DFT results

r2SCAN+rVV10 gives a cubic TiIr₃(100)/hexagonal NiSb(101̄0) junction a W_sep of 3.00 J/m², a shortest nearest-neighbour distance across the interface of 2.43 Å and a contact potential difference of 0.365 eV.